Calculated properties

LDA run on Au2GaTi3 [No. 123] finished: unit cell volume (Z = 1) = 92.76 Å³
GGA-PBE run on Li5OP [No. 216] finished: volume of the unit cell (Z = 4) = 416.0 Å³
r²SCAN run on ScGaB2O6 [R-3] finished: unit cell volume (hexagonal axes, Z = 3) = 278.3 Å³, volume per atom = 9.278 Å³
r2SCANh run on AsBeLi [No. 129] finished: cell volume V = 86.46 Å³, number of formula units Z = 2
MACE-MPA-0 (machine-learned potential) run on CeTe [Fm-3m] finished: cell volume (Z = 4) = 257.4 Å³
r²SCAN run on N7Nb8O9 [No. 25] finished: unit cell volume = 311.8 Å³, number of formula units Z = 1
GGA-PBEsol run on Mg2Au2AlGa [P-4m2] finished: volume of the unit cell = 118.0 Å³, number of formula units Z = 1
r2SCAN+rVV10 run on Ca2F2O2 [No. 12] finished: cell volume V = 154.6 Å³, number of formula units Z = 2
GGA-PBE run on Cl2N2Nb4P [No. 160] finished: volume of the conventional unit cell (hexagonal axes, 27 atoms) = 446.6 Å³
LDA run on NiTa [No. 123] finished: volume of the conventional unit cell (2 atoms) = 26.94 Å³
r²SCAN run on HgPbS [Pmn21] finished: volume of the conventional unit cell = 184.9 Å³, number of formula units Z = 2
MS-PBEl run on Ga4PSb3 [No. 215] finished: unit cell volume = 213.1 Å³, number of atoms in the cell = 8, volume per atom = 26.63 Å³